{"formula": "Pd2PtAg", "sg": "R-3m", "xc": "r2SCAN", "magnetic transition temperature from mean-field theory (MFT) [K]": 162, "paramagnetic Curie–Weiss temperature [K]": 162}
{"formula": "maleevite (BaSi2B2O8)", "xc": "r2SCAN", "44 component of the elastic stiffness tensor in Voigt notation [GPa]": 71.4, "55 component of the elastic stiffness tensor in Voigt notation [GPa]": 55.9, "66 component of the elastic stiffness tensor in Voigt notation [GPa]": 63.1}
{"formula": "pyrochlore Os2Hg2O7", "xc": "r2SCAN", "minimum osmium–oxygen bond distance d_min [angstrom]": 1.94, "minimum mercury–oxygen bond distance d_min [angstrom]": 2.23}
{"formula": "InTi4N3", "sg": "P63/mmc", "xc": "r2SCAN", "formation energy per atom [eV/atom]": -1.60}
{"formula": "Ag2OF3", "sg": "P-1", "xc": "r2SCAN+rVV10", "average partial charge on silver by Bader partitioning [e]": 1.05, "average partial charge on oxygen by Bader partitioning [e]": -0.09, "average partial charge on fluorine by Bader partitioning [e]": -0.67}
{"formula": "monolayer WSe2 on TaN(110)", "xc": "r2SCAN+rVV10", "work of separation without relaxation [J/m2]": 1.218, "interfacial spacing [angstrom]": 2.61, "WF of the contact [eV]": 4.380, "vacuum level change (sheet-covered minus bare surface) [eV]": -0.363}
{"formula": "AlInMg5", "sg": "C2/c", "xc": "r2SCAN", "zz component of the In electric-field-gradient tensor in its principal axis system [×10²¹ V/m²]": 13.9, "η_Q(In)": 0.36, "modulus of the indium nuclear quadrupole coupling e²Qq/h [MHz]": 259, "position of the highest-frequency peak in the indium NQR spectrum [MHz]": 42.8, "zz component of the Al electric-field-gradient tensor in its principal axis system [×10²¹ V/m²]": 2.82, "η_Q(Al)": 0.20}
{"formula": "Li6GeBr8", "sg": "Fm-3m", "xc": "r2SCAN", "remark": "without LO-TO splitting", "highest-frequency Γ mode without LO–TO splitting [cm^-1]": 348}
{"formula": "Mn2TiB4", "sg": "Immm", "xc": "r2SCAN", "normalized volume derivative of the magnetic moment, (V/M)(dM/dV)": 1.35, "incompressibility K [GPa]": 238}
{"formula": "CrCuF8", "sg": "Cmcm", "xc": "r2SCAN+U+rVV10", "decomposition energy (negative if stable) [meV/atom]": 40}
{"formula": "InNiRhMg", "sg": "F-43m", "xc": "PET-OMat-S (machine-learned potential)", "volume [A^3/atom]": 15.5}
{"formula": "IGZO", "sg": "P2/m", "case": "complex of a N-on-O substitution and antisite Zn on the Ga sublattice, ordered alloy", "xc": "r2SCAN", "remark": "the host may rearrange around N_O–Zn_Ga(+4); N_O–Zn_Ga(+4) may not be converged; N_O–Zn_Ga(+3) may not be converged", "(+4/+3) CTL above the VBM [eV]": -0.31}
{"formula": "t-lanthanum vanadate", "case": "evaluated at temperature T = 300 K", "xc": "r2SCAN", "50% quantile of the κ_L-weighted phonon frequency distribution [cm^-1]": 60, "90% quantile of the κ_L-weighted phonon frequency distribution [cm^-1]": 162}
{"formula": "YFe", "sg": "R-3m", "xc": "r2SCAN+rVV10", "free-carrier plasma energy without interband screening [eV]": 3.30, "smallest eigenvalue of the unscreened plasma frequency tensor [eV]": 2.65, "lowest plasmon energy ħω_pl [eV]": 12.65, "α_s (opaque sample) [%]": 48, "daylight transmission at 10 nm thickness [%]": 25, "spectral width of the indefinite-permittivity range [eV]": 0.00}
{"formula": "InGa6AlN8", "sg": "F-43m", "case": "neutral Cu interstitial, 32-atom cell", "xc": "r2SCAN", "maximum atomic displacement in the host lattice [angstrom]": 0.133}
{"formula": "lithium orthoniobate", "sg": "I4/mmm", "case": "pressure: 3 GPa", "xc": "r2SCAN+SOC", "calculated E_g [eV]": 1.64}
{"formula": "GaIn9Mg2", "sg": "P4/mmm", "case": "Zn-on-Mg substitution, 1 out of 4", "xc": "r2SCAN", "ΔE_sub [eV]": 0.66}
{"formula": "SnPt2AgSr", "sg": "I-4m2", "xc": "PBEsol", "lowest zone-center optical phonon frequency (negative if imaginary) [cm^-1]": 66.96, "phonon contribution to the basal-plane electrical resistivity at 300 K [μΩ·cm]": 17.16, "phonon-limited resistivity along the c axis at 300 K [μΩ·cm]": 17.84, "electron-phonon coupling parameter": 0.389, "electron mean free path (EMFP) at 300 K [nm]": 8.583}
{"formula": "La3Al4Ge6", "sg": "P-3m1", "xc": "r2SCAN", "free-carrier plasma energy without interband screening [eV]": 3.59, "smallest eigenvalue of the unscreened plasma frequency tensor [eV]": 0.95, "lowest plasmon energy ħω_pl [eV]": 14.35, "α_s (opaque sample) [%]": 49, "daylight transmission at 10 nm thickness [%]": 27, "spectral width of the indefinite-permittivity range [eV]": 0.11}
{"formula": "Zn6CuZr2", "sg": "P6/mmm", "xc": "SCAN", "density of electronic states g(E) within roughly 0.2 eV on either side of the Fermi level [states/eV per atom]": 0.426}
{"formula": "InPd5Se2", "sg": "I4/mmm", "xc": "r2SCAN+rVV10", "daylight transmission at 10 nm thickness [%]": 22, "spectral width of the indefinite-permittivity range [eV]": 0.00, "avg. Im ε_inter for λ from 800 to 2500 nm": 30}
{"formula": "tristrontium silicate", "sg": "I4/mcm", "xc": "r2SCAN", "average partial charge on strontium by Bader partitioning [e]": 1.60, "average partial charge on silicon by Bader partitioning [e]": 3.29, "average partial charge on oxygen by Bader partitioning [e]": -1.62}
{"formula": "Sr2PtRuO6", "sg": "C2/m", "xc": "r2SCAN", "44 component of the elastic stiffness tensor in Voigt notation [GPa]": 94.5, "55 component of the elastic stiffness tensor in Voigt notation [GPa]": 32.1, "66 component of the elastic stiffness tensor in Voigt notation [GPa]": 20.4, "15 component of the elastic stiffness tensor in Voigt notation [GPa]": -0.3, "25 component of the elastic stiffness tensor in Voigt notation [GPa]": 2.2, "35 component of the elastic stiffness tensor in Voigt notation [GPa]": 34.5}
{"formula": "Mn3Hf2Si4", "sg": "P21/c", "xc": "r2SCAN", "highest spin moment in any atom-centred sphere [μ_B]": 2.96, "energy of the lowest competing magnetic order relative to the lowest altermagnetic order [meV per magnetic atom]": -67}
{"formula": "NaCl-type barium oxide", "case": "ion: O, by: vacancy, directions: 3", "xc": "a search for hops corrected in HSE06 (with a learned potential, which alone relaxed some or all structures)", "activation energy for oxygen migration in all three dimensions by the vacancy mechanism, calculated with HSE06 [eV]": 0.78}
{"formula": "Nb7O13", "sg": "P-1", "xc": "r2SCAN", "volume [A^3/atom]": 11.8}
{"formula": "TiCoNiRh", "sg": "Pmmm", "xc": "r2SCAN", "magnetic moment per atom [μB/atom]": 0.41}
{"formula": "Zr2HfLi3Se6", "sg": "P-31m", "xc": "PBEsol", "formation energy per atom [eV/atom]": -1.38}
{"formula": "C3H4KN3OS3", "sg": "P-1", "xc": "r2SCAN+rVV10", "11 component of the elastic stiffness tensor in Voigt notation [GPa]": 20.4, "12 component of the elastic stiffness tensor in Voigt notation [GPa]": 13.1, "13 component of the elastic stiffness tensor in Voigt notation [GPa]": 11.8, "22 component of the elastic stiffness tensor in Voigt notation [GPa]": 51.3, "23 component of the elastic stiffness tensor in Voigt notation [GPa]": 13.1, "33 component of the elastic stiffness tensor in Voigt notation [GPa]": 36.6}
{"formula": "(101)-oriented Co2HoSi2 surface", "sg": "I4/mmm", "case": "a half-occupied layer of Ho termination above Co", "xc": "r2SCAN", "perpendicular relaxation of the outermost holmium atoms away from the slab's central plane [angstrom]": -0.21}
{"formula": "Sc8PTe4S3", "sg": "R-3m", "xc": "r2SCAN", "wavelength of the reflectance dip [nm]": 450, "reflectivity at the dip wavelength [%]": 25}
{"formula": "AlIr3Sc4", "sg": "P4/mmm", "xc": "r2SCAN", "magnetization [T]": 0.015, "degree of spin polarisation at the Fermi energy [%]": 31}